an amorphous solid of 57.5% SiO2, 18.3% CaO, 9.9% MgO, 11.0% Na2O, 3.3% Li2O by moles was studied in r2SCAN+rVV10 (remark: a learned potential made the glass; this method failed its lab check; its conductivities tend to be low), where its vibrational thermal conductivity at 100 K in the Allen–Feldman model equals 0.453 W/m-K, its vibrational thermal conductivity at 150 K in the Allen–Feldman model equals 0.609 W/m-K, its vibrational thermal conductivity at 200 K in the Allen–Feldman model equals 0.711 W/m-K, its vibrational thermal conductivity at 250 K in the Allen–Feldman model equals 0.781 W/m-K, its vibrational thermal conductivity at 400 K in the Allen–Feldman model equals 0.898 W/m-K and its vibrational thermal conductivity at 500 K in the Allen–Feldman model equals 0.938 W/m-K.

a-Si22.8Al14O57N6.3 was studied in r2SCAN+rVV10 (remark: a learned potential made the glass; this method failed its lab check; its conductivities tend to be low), where its vibrational thermal conductivity at 600 K in the Allen–Feldman model equals 1.31 W/m-K.

a-Si0.151C0.849:H (14 at.% H, ρ = 2.051 g/cm³) was studied in r2SCAN+rVV10 (remark: a learned potential made the glass; this method failed its lab check; its conductivities tend to be low), where its vibrational thermal conductivity at 600 K in the Allen–Feldman model equals 1.45 W/m-K.

a-Se-Sb (41 at.% Sb, balance Se) was studied in r2SCAN+rVV10 (remark: a learned potential made the glass; this method failed its lab check; its conductivities tend to be low), where its vibrational thermal conductivity at 600 K in the Allen–Feldman model equals 0.191 W/m-K.

amorphous Zn56In24Si20 oxide was studied in r2SCAN+rVV10 (remark: a learned potential made the glass; this method failed its lab check; its conductivities tend to be low), where its vibrational thermal conductivity at 100 K in the Allen–Feldman model equals 0.418 W/m-K, its vibrational thermal conductivity at 150 K in the Allen–Feldman model equals 0.530 W/m-K, its vibrational thermal conductivity at 200 K in the Allen–Feldman model equals 0.602 W/m-K, its vibrational thermal conductivity at 250 K in the Allen–Feldman model equals 0.651 W/m-K, its vibrational thermal conductivity at 400 K in the Allen–Feldman model equals 0.727 W/m-K and its vibrational thermal conductivity at 500 K in the Allen–Feldman model equals 0.751 W/m-K.

Within r2SCAN+rVV10, a-In-Hf-O (cation ratio In:Hf = 72:28) (remark: a learned potential made the glass; this method failed its lab check; its conductivities tend to be low) is found to have a vibrational thermal conductivity at 100 K in the Allen–Feldman model of 0.442 W/m-K, a vibrational thermal conductivity at 150 K in the Allen–Feldman model of 0.592 W/m-K, a vibrational thermal conductivity at 200 K in the Allen–Feldman model of 0.699 W/m-K, a vibrational thermal conductivity at 250 K in the Allen–Feldman model of 0.773 W/m-K, a vibrational thermal conductivity at 400 K in the Allen–Feldman model of 0.885 W/m-K and a vibrational thermal conductivity at 500 K in the Allen–Feldman model of 0.918 W/m-K.

Within r2SCAN+rVV10, a-Se-Sb (46 at.% Sb, balance Se) (remark: a learned potential made the glass; this method failed its lab check; its conductivities tend to be low) is found to have a vibrational thermal conductivity at 600 K in the Allen–Feldman model of 0.181 W/m-K.

Within r2SCAN+rVV10, a-Se-In-Te (15 at.% In and 8 at.% Te, balance Se) (remark: a learned potential made the glass; this method failed its lab check; its conductivities tend to be low) is found to have a vibrational thermal conductivity at 600 K in the Allen–Feldman model of 0.145 W/m-K.

a-Si0.811B0.189:H (5 at.% H, ρ = 2.435 g/cm³) was studied in r2SCAN+rVV10 (remark: a learned potential made the glass; this method failed its lab check; its conductivities tend to be low), where its vibrational thermal conductivity at 600 K in the Allen–Feldman model equals 0.792 W/m-K.

a-Hf21.8Mg11.3Al10.5O28.2N28.2 was studied in r2SCAN+rVV10 (remark: a learned potential made the glass; this method failed its lab check; its conductivities tend to be low), where its vibrational thermal conductivity at 600 K in the Allen–Feldman model equals 0.959 W/m-K.

a-S-Ge-Te-P (32 at.% Ge, 18 at.% Te and 12 at.% P, balance S) was studied in r2SCAN+rVV10 (remark: a learned potential made the glass; this method failed its lab check; its conductivities tend to be low), where its vibrational thermal conductivity at 100 K in the Allen–Feldman model equals 0.152 W/m-K, its vibrational thermal conductivity at 150 K in the Allen–Feldman model equals 0.165 W/m-K, its vibrational thermal conductivity at 200 K in the Allen–Feldman model equals 0.172 W/m-K, its vibrational thermal conductivity at 250 K in the Allen–Feldman model equals 0.175 W/m-K, its vibrational thermal conductivity at 400 K in the Allen–Feldman model equals 0.179 W/m-K and its vibrational thermal conductivity at 500 K in the Allen–Feldman model equals 0.180 W/m-K.

Within r2SCAN+rVV10, a-Ta-Ti-Sc-O (cation ratio Ta:Ti:Sc = 56:37:7) (remark: a learned potential made the glass; this method failed its lab check; its conductivities tend to be low) is found to have a vibrational thermal conductivity at 100 K in the Allen–Feldman model of 0.377 W/m-K, a vibrational thermal conductivity at 150 K in the Allen–Feldman model of 0.530 W/m-K, a vibrational thermal conductivity at 200 K in the Allen–Feldman model of 0.642 W/m-K, a vibrational thermal conductivity at 250 K in the Allen–Feldman model of 0.724 W/m-K, a vibrational thermal conductivity at 400 K in the Allen–Feldman model of 0.865 W/m-K and a vibrational thermal conductivity at 500 K in the Allen–Feldman model of 0.911 W/m-K.